Simulation summary

With r²SCAN, we obtain for MnNa₂P (#129) a conventional cell volume (Z = 2) of 183.0 Å³ and a volume per atom of 22.88 Å³.
Calculations on GaZrHf (#194) with HSE06 yield a unit-cell volume (Z = 2) of 118.1 Å³ and a volume per atom of 19.68 Å³.
With r²SCAN+SOC, we obtain for Cu₂Nb (#191) a cell volume V of 40.61 Å³ and a number of atoms in the cell of 3.
Calculations on Ni₁₂Hf₂P₇ (#174) with r²SCAN yield a volume of the conventional unit cell (Z = 1) of 245.1 Å³.
With GGA-PBEsol, we obtain for strontium hydride (#225) a conventional cell volume (Z = 4) of 195.0 Å³.
Calculations on 18H-silicon carbide with PET-OMat-S (machine-learned potential) yield a volume of the unit cell of 377.6 Å³ and a number of atoms in the cell of 36.
With r²SCAN+rVV10, we obtain for NbHfSe₄ (#12) a unit cell volume of 281.9 Å³ and a number of atoms in the cell of 12.
Calculations on GaPt₃La₂ (#69) with r²SCAN yield a cell volume V (Z = 8) of 1093 Å³ and a volume per atom of 22.77 Å³.
With GGA-PBEsol, we obtain for K2CdGeSeS3 (Cm) a conventional cell volume of 393.0 Å³ and a number of atoms in the cell of 16.
Calculations on PdIrSc₂ (#65) with r²SCAN yield a unit cell volume (Z = 2) of 137.6 Å³.
With PET-OMat-S (machine-learned potential), we obtain for Y2InN3 (P-3m1) a volume of the unit cell of 170.0 Å³, a number of formula units Z of 2 and a volume per atom of 14.16 Å³.
With r²SCAN, we obtain for nickel monoboride (#62) a volume of the conventional unit cell (8 atoms) of 63.36 Å³.
With r²SCAN, we obtain for BiTiZr (#129) a conventional cell volume of 130.6 Å³ and a number of atoms in the cell of 6.
With PET-OMAD-S (machine-learned potential), we obtain for NbZn2Al3 (P4/mmm) a volume of the conventional unit cell (Z = 1) of 94.30 Å³ and a volume per atom of 15.72 Å³.
With GGA-PBEsol, we obtain for RuMn₂Ti₂ (#166) a conventional cell volume (hexagonal axes) of 193.0 Å³ and a number of formula units Z of 3.
Calculations on Pd2Cl5F3 (Cm) with CHGNet 0.3.0 (machine-learned potential) yield a unit cell volume (20 atoms) of 423.8 Å³ and a volume per atom of 21.19 Å³.